First-principles data

compound & symmetry & system & functional & remark & result \\
\hline
TiGe3O8 & No. 10 & - & HSE06 hybrid DFT & - & computed smallest direct gap 3.108 eV \\
ordered CdSe0.5Te0.5 & No. 115 & - & DFT (PBEsol) & - & volume 31.2 Å³ per atom \\
Ag2InGaO4 & P-3m1 & - & r2SCAN meta-GGA & - & field gradient Vzz (Ga) 4.78 ×10²¹ V/m²; field gradient's asymmetry (Ga) 0.00; quadrupole coupling size (Ga) 19.8 MHz; highest NQR line (Ga) 9.88 MHz \\
CuRu2Lu3 & No. 123 & - & r2SCAN meta-GGA & - & reflectance (450 nm) 46 %; reflectance (550 nm) 49 %; reflectance (633 nm) 49 %; reflectance (650 nm) 51 % \\
Ag2NiPdO4 & P2/m & - & r2SCAN+U & - & electrons per atom (filled shells, O 2p) 5.0; band centre from the Fermi level (filled shells, O 2p) -4.47 eV \\
Cs2IF & P4/nmm & - & r2SCAN with spin–orbit coupling & - & valence spin splitting 0.00 meV; valence spin splitting coefficient α 0.00 eV Å; conduction spin splitting 0.00 meV; conduction spin splitting coefficient α 0.00 eV Å \\
Co2ScBSi & No. 107 & - & TM & - & volume 11.5 Å³ per atom \\
Zr2Sc2N3 & No. 12 & - & r2SCAN meta-GGA & - & elastic constant (C11) 324 GPa; elastic constant (C12) 80.7 GPa; elastic constant (C13) 117 GPa; elastic constant (C22) 341 GPa; elastic constant (C23) 93.8 GPa; elastic constant (C33) 375 GPa \\
CuGa2AsS2 & I-4m2 & +2% uniaxial strain along [100], other dimensions held & DFT (PBEsol) & - & lowest optical phonon at the zone centre (negative if imaginary) 69.81 cm⁻¹ \\
HfZr3CN3 & Pm-3m & neutral N vacancy, N-rich & r2SCAN meta-GGA & - & defect formation energy 3.73 eV \\
Nb2FeSrN4 & No. 63 & - & r2SCAN meta-GGA & - & nearest neighbours (Fe–N) 1.89 Å; nearest neighbours (Nb–N) 2.01 Å; nearest neighbours (Sr–N) 2.49 Å \\
AlAs0.125P0.875/Al0.6875Ga0.3125P, strained to GaP (110) & - & - & HSE06 with spin–orbit coupling & - & electron barrier from the first layer into the second 0.196 eV; hole barrier from the first layer into the second -0.051 eV; computed first layer's gap 2.050 eV; computed second layer's gap 2.195 eV \\
C12H18N4NiO3 & P-1 & - & r2SCAN+rVV10 shifted to the HSE06 gap & - & refractive index at 589 nm (at 35° from a) 1.62; refractive index at 589 nm (at 31° from c) 1.80; refractive index at 589 nm (at 46° from b) 2.11 \\
LaPt5/ZnTe(110) Schottky contact & - & - & r2SCAN meta-GGA & - & interface energy 0.41 J/m² \\
Sr2GeSe4(100) with a GeSe(001) overlayer & - & - & r2SCAN+rVV10 & - & work of separation 0.49 J/m²; shortest distance across 2.79 Å; interface dipole 1.28 eV \\
vysotskite (PdS) & No. 84 & Cl_S defect, in the growth that favours it most & r2SCAN with HSE06 band edges & further charges may be stable & formation energy with Fermi level at valence band top (charge +1) -0.36 eV; formation energy with Fermi level at valence band top (charge 0) 0.48 eV \\